Simulation summary

crystal & symmetry & case & functional & result \\
\hline
SrTa2O6 & P-31m & - & DFT-r2SCAN & shear modulus 47.0 GPa; Young's modulus (Y) 123 GPa; lateral contraction ratio ν 0.31; theoretical density 6.98 g/cc; inverse volume compressibility 88.9 GPa; A^U 1.5 \\
orthorhombic Ti2Pd2InSb & Ama2 & at 2.5 GPa & DFT-HSE06 & average volume per atom 19 Å^3/atom \\